BaMg2Se2S in Imm2
functional: HSE
volume of the conventional unit cell: 302.6 Å³
number of atoms in the cell: 12

MgAuP in P-62m
functional: GGA-PBE
cell volume V: 159.5 Å³
number of formula units Z: 3

LiMoPO in Pmma
functional: r²SCAN
volume of the conventional unit cell: 114.3 Å³
number of atoms in the cell: 8

MnAu3 in Pm-3m
functional: WC
remark: not the ground state
cell volume: 67.42 Å³
number of formula units Z: 1
volume per atom: 16.86 Å³

Na2HgSiS3Se in Cm
functional: SevenNet-0 (machine-learned potential)
cell volume: 388.9 Å³
number of formula units Z: 2

BaNi2Si in Pmmn
functional: r²SCAN
cell volume V: 157.9 Å³
number of atoms in the cell: 8

Hf3MoCN3 in Amm2
functional: r2SCAN+D3(BJ)-ATM
unit cell volume: 182.4 Å³
number of atoms in the cell: 16

PS in P-3m1
functional: rVV10
cell volume V (12 atoms): 230.2 Å³

C10H24N2O4 in C2/m
functional: rVV10
cell volume: 678.1 Å³
number of formula units Z: 2

Si2CSn in R3m
functional: GGA-PBE
unit-cell volume (hexagonal axes, Z = 3): 220.6 Å³

CuAgSn in F-43m
functional: r²SCAN
conventional cell volume (Z = 4): 229.7 Å³

TbBS3 in Pna2_1
functional: r²SCAN
unit cell volume: 385.8 Å³
number of atoms in the cell: 20
volume per atom: 19.29 Å³

GdAgOTe in P4/nmm
functional: GGA-PBEsol
volume of the unit cell (8 atoms): 159.6 Å³

YVF7 in P2_1/m
functional: PBE+U
volume of the unit cell: 268.4 Å³
number of atoms in the cell: 18
volume per atom: 14.91 Å³

Cd2Zn2SSe3 in Amm2
functional: Stillinger-Weber (force field)
cell volume V: 390.2 Å³
number of atoms in the cell: 16
volume per atom: 24.39 Å³

AgAlS2 in P-4m2
functional: PET-OMat-S (machine-learned potential)
cell volume V (Z = 1): 86.26 Å³

Si3GeO8 in C2/m
functional: SevenNet-0 (machine-learned potential)
unit cell volume (24 atoms): 202.2 Å³

CaTm2Te4 in P2/m
functional: r2SCAN+rVV10
cell volume V (Z = 1): 233.7 Å³

HfW2MoN4 in P-6m2
functional: GGA-PBEsol
conventional cell volume: 82.56 Å³
number of formula units Z: 1

RuCoSn2 in P21
functional: GGA-PBE
volume of the conventional unit cell: 135.6 Å³
number of formula units Z: 2

Ag2TiSnO6 in Pn-3
functional: r2SCAN+rVV10
unit cell volume: 453.6 Å³
number of formula units Z: 4
volume per atom: 11.34 Å³

RhPtZn4Ge2 in P-6m2
functional: r²SCAN
cell volume (Z = 1): 124.0 Å³

Ta2Cr3Si in P6_3/mmc
functional: r²SCAN
volume of the unit cell (12 atoms): 162.8 Å³

PtOTe in P3m1
functional: rVV10
volume of the conventional unit cell: 52.12 Å³
number of atoms in the cell: 3